First-principles data

DFT (r2SCAN) gives W2RuCo2Si4 (P3m1, No. 156) a computed electronic band gap of 0.24 eV. DFT (r2SCAN) predicts that Sc4Au5In (P4/mmm, No. 123) has a mean Bader basin volume V_Bader of Sc of 10.9 Å³, a mean Bader basin volume V_Bader of Au of 26.5 Å³ and a mean Bader basin volume V_Bader of In of 19.5 Å³. DFT (r2SCAN) predicts that Sr2CaZn (P4/mmm, No. 123) has a magnitude of e²qQ/h at the Ca site of 0.147 MHz, a highest pure quadrupole resonance frequency of calcium of 0.031 MHz, a zz component of the Zn electric-field-gradient tensor in its principal axis system of 0.42 ×10²¹ V/m², a η of the EFG at Zn of 0.00, a magnitude of e²qQ/h at the Zn site of 1.24 MHz and a highest pure quadrupole resonance frequency of zinc of 0.373 MHz. hybrid DFT (HSE06) gives Nb2Rh2InSb (I-42d, No. 122) a bulk modulus B of 175 GPa. r²SCAN with HSE06 band edges gives a vanadium-site vacancy (v_V) in maricite-type AgMgVO4 (remark: further charges may be stable) a transition level ε(4-/5-) measured from the VBM of 2.95 eV and a transition level ε(4-/5-) measured down from the CBM of 0.87 eV. DD-RSH-CAM predicts that a neutral Fe self-interstitial (Fe_i) in RbAg2FeV2O8 (P-3, No. 147) (calculated in a cell of 42 atoms) (remark: not the ground state) has a computed occupied-unoccupied gap of 1.774 eV, a total spin magnetic moment of the cell of 17 μB and a highest spin moment of any atom of 4.403 μB. DFT (r2SCAN) gives CuCrGeS4 (Imma) a ⟨ωph⟩ of 236 cm^-1, a Debye characteristic temperature from the first moment of the phonon spectrum of 454 K, a largest phonon band gap of 0 cm^-1, an energy of zero-point lattice vibrations of 44.0 meV per atom and a cV(298 K) of 0.489 kJ/(kg K). DFT (r2SCAN) gives Sc6Pd5Ge (P2/m, No. 10) a formation energy from the elements of -0.89 eV/atom. the study of a defect (r²SCAN, along one configuration coordinate) gives Cr on As's site in MgAs2 (I4122) a full width at half maximum of the defect emission at room temperature of 0.40 eV and a defect electron-phonon coupling strength (Huang-Rhys S) of 69.4. r²SCAN with HSE06 band edges predicts that a film of MnSb on diamond(110) (remark: this method failed its lab check) has an electron injection barrier of 4.06 eV and a hole injection barrier of 1.23 eV. HSE06, on the structure from r²SCAN, of the electrons alone, at long wavelengths predicts that TiTaVO6 (P42nm, No. 102) has a Δn of 0.122 and a real part of the refractive index of 2.339. r²SCAN+rVV10 predicts that C8H4ClF3N4 (P212121, No. 19) has an average net Bader charge per C atom of 0.74 e, an average net Bader charge per H atom of 0.13 e, an average net Bader charge per N atom of -1.04 e, an average net Bader charge per Cl atom of -0.19 e and an average net Bader charge per F atom of -0.68 e. DFT (r2SCAN) predicts that SrGa2Al (Pnma, No. 62) has a formation energy from the elements of -0.48 eV/atom. r²SCAN shifted to the HSE06 gap + SOC gives Cs3Pb2MgF9 (P-3m1) a RI (long-wavelength limit) of 1.67, an ε∞ of 2.79, an index of refraction at 589 nm of 1.70, a Δn (long-wavelength limit) of 0.007, a birefringence value (Δn) at λ = 589 nm of 0.008 and a constringence of 33. r²SCAN+rVV10 shifted to the HSE06 gap predicts that C6H6N6O3 (P21/m, No. 11) has a b-axis refractive index at 589 nm of 1.49, a na(589 nm) of 1.93 and a refractive index n for 589 nm light polarised normal to (001) of 2.15. DFT (r2SCAN) gives FeBeSi (Fdd2, No. 43) an average net Bader charge per Fe atom of -1.17 e, an average net Bader charge per Be atom of 1.56 e and an average net Bader charge per Si atom of -0.39 e.